DFT results

Task: estimate the r2SCAN+rVV10 result for C18H16MnN5O4 (P-1).
Answer: spacing between the uppermost valence band and the next one of like spin 0.30 eV

Task: estimate the r²SCAN result for Ag1 Ba1 F8 Pb2 (P-1).
Answer: spacing between the uppermost valence band and the next one of like spin 0.17 eV

Q: What does r²SCAN give for As2 Ba2 Cu1 O8 (P-1)?
A: The spacing between the uppermost valence band and the next one of like spin is 0.60 eV.

Q: What does r2SCAN+U+rVV10 give for Br6 Ge1 Li2 Mn1 (R3)?
A: The spacing between the uppermost valence band and the next one of like spin is 0.14 eV.

Task: estimate the r²SCAN result for Ba2 O7 Pu2 (Imma).
Answer: spacing between the uppermost valence band and the next one of like spin 0.00 eV

Q: What does r2SCAN+U give for pseudobrookite-type CoTi2O5?
A: The spacing between the uppermost valence band and the next one of like spin is 0.00 eV.

Task: estimate the r2SCAN+U result for CaCrF5 (Immm).
Answer: spacing between the uppermost valence band and the next one of like spin 0.03 eV

Task: estimate the r2SCAN+U result for FeCrV2O8 (C2/m).
Answer: spacing between the uppermost valence band and the next one of like spin 0.19 eV